Simulation summary

Formula  Symmetry  System  experiment  Method  Remark  Result
Nb8CuNi3Ag12  R-3m  -  -  BEEF-vdW  doubtful  V/N 17.3 Å³/atom
MoSI  F-43m  -  -  r2SCAN meta-GGA  -  E_f -0.73 eV atom⁻¹
MoW7  P4/mmm  -  -  DFT-LDA  -  density of states within about 0.2 eV of the Fermi energy 0.534 states/eV per atom
CsPaH2F8  P-3  -  -  r²SCAN shifted to the HSE06 gap  -  real part of the refractive index at 589 nm with the electric field perpendicular to c 1.45; refractive index along the c axis at 589 nm 1.49
C6H22Br4N2Sn  P-1  under 1 GPa pressure  -  DFT-LDA  -  direction-averaged hole mass mh (harmonic mean) 2.329 m_0
Ag2Sc2HfS6  P-31m  -  -  HSE06 hybrid DFT  -  electronic dielectric constant 7.45; optical index n 2.73; optical anisotropy Δn 0.157; sub-bandgap reflectance 0.215; electronic polarisability 36.8 Å³ per formula unit
Mg2Cu3Ga  R-3m  (10-11)-oriented surface  -  RPBE  on the Mg side of (10−11), nearest to Cu and Mg  activation barrier Ea for dissociating gaseous CO2 on the surface, calculated with the RPBE functional 0.13 eV; dissociation barrier of adsorbed CO2 (RPBE) 0.86 eV; RPBE transition-state energy for CO2 dissociation 0.13 eV; RPBE energy of CO2 fragments coadsorbed on neighboring sites -0.23 eV
PuNi5  P6/mmm  -  -  PBEsol+SOC  doubtful  net magnetic moment μ 0.18 Bohr magnetons per atom
BaAuSi  P-6m2  -  -  r2SCAN meta-GGA  -  Ba 5p electron count per atom (filled states) 6.0; barium 5p band centre (filled states only, Fermi level at zero) -13.41 eV; Au 5d electron count per atom (filled states) 9.6; gold 5d band centre (filled states only, Fermi level at zero) -4.85 eV; Si 3p electron count per atom (filled states) 3.6; silicon 3p band centre (filled states only, Fermi level at zero) -2.00 eV
Rb2MgZn2S4  C2/m  -  -  r²SCAN shifted to the HSE06 gap  -  long-wavelength index of refraction 2.08; electronic dielectric constant 4.35; refractive index n (λ = 589 nm) 2.16; double refraction at long wavelengths 0.069; optical anisotropy Δn (589 nm) 0.080; V-number 21
B3 AlP  -  300 K  thermal conductivity = 92 W/(m K) (sphalerite, 300 K)  r2SCAN meta-GGA  -  lattice thermal conductivity 110 W/(m·K); κL (isotopically pure) 110 W/(m·K); phonon thermal conductivity for a grain size of 100 nm 37 W/(m·K); lattice thermal diffusivity αL 65 mm²/s; volumetric specific heat at constant volume 1.65 MJ/(m³ K); heat-capacity-weighted anharmonic linewidth-to-frequency ratio in percent 0.28
LaTi2Ir2  I4/mmm  -  -  r2SCAN meta-GGA  -  L* (CIELAB colour) 76; color coordinate a* 1; colour coordinate b* 10; metric chroma C*ab 10
PbSiP2  I-42d  -  -  AM05  doubtful: it includes the strain energy of another functional's geometry  E_f -0.02 eV atom⁻¹
EuB2O4  Pbcn  -  -  r2SCAN meta-GGA  -  root-mean-square displacement of Eu along one axis at 0 K 0.036 Å; root-mean-square displacement of B along one axis at 0 K 0.056 Å; root-mean-square displacement of O along one axis at 0 K 0.063 Å
Li2CoSnS4  Pc  -  -  r2SCAN meta-GGA  -  stiffness coefficient c46 0.8 GPa
Zr4GaP  P4/mcc  -  -  r2SCAN meta-GGA  -  real dielectric function ε1(633 nm) 1.0; dielectric loss factor ε″ at 633 nm wavelength 20
CaIn6Bi2  C2/m  -  -  r²SCAN+rVV10  -  unscreened Drude plasma frequency ħω_p 4.88 eV; lowest bare plasma energy over all polarisations 4.58 eV; energy of the lowest-lying plasmon 11.49 eV; −ε′/ε″ (633 nm) 0.71; solar absorptance of an opaque sample 24 %; daylight transmittance of a 10 nm film 16 %
C8H9BO5  P-1  -  -  r²SCAN+rVV10  -  effective mass of electrons 4.90 m_0
Sr2Rh4ZnGa3  P-4m2  -  -  r2SCAN meta-GGA  -  Sr 4d projected DOS at the Fermi level (states/eV per Sr atom) 0.22; Rh 4d projected DOS at the Fermi level (states/eV per Rh atom) 0.36; Zn 3d projected DOS at the Fermi level (states/eV per Zn atom) 0.010; Ga 4s projected DOS at the Fermi level (states/eV per Ga atom) 0.057; Ga 4p projected DOS at the Fermi level (states/eV per Ga atom) 0.40
AgP2  P21/c  (10-1) surface, ending in Ag over P, from the bulk band edges  -  r2SCAN meta-GGA  -  surface electron affinity 3.89 eV
Fm-3m Pt(111) on P63/mmc Ti3Al(0001), fit 2  -  -  -  r²SCAN+rVV10  -  ideal work of separation 5.94 J/m^2; shortest film–substrate distance 2.40 Å; CPD 1.52 eV
stannite CuZn2GaSe4  I-42m  -  -  AMSET without the carriers' screening of phonons (r²SCAN's bands fitted to HSE06's, with spin-orbit coupling)  -  relative contribution of polar optical phonons to electron scattering in the pure crystal at 600 K 95 %; ratio of the maximum n-type power factor along the best axis to the worst-axis power factor at the same carrier concentration (AMSET, 600 K) 1.0; peak n-type thermoelectric power factor S²σ at 600 K along the most favorable axis, from AMSET 5.7 μW/(cm K²); σ (AMSET, ne = 10¹⁹ cm⁻³, T = 600 K) 253 S/cm; μe (n = 10¹⁹ cm⁻³, 600 K, AMSET) 158 cm²/Vs
Na2WF7  C2/c  -  -  r²SCAN+U  -  electric field gradient Vzz at Na 0.61 ×10²¹ V/m²; quadrupole asymmetry parameter for sodium 0.61; Na quadrupolar coupling constant CQ (absolute value) 1.53 MHz; frequency of the uppermost Na NQR line 0.809 MHz; electric field gradient Vzz at W 31.0 ×10²¹ V/m²; quadrupole asymmetry parameter for tungsten 0.02
Sr2TiIrO6  C2/m  -  -  HSE06 hybrid DFT  -  theoretical spin-resolved band gap (one channel) 2.84 eV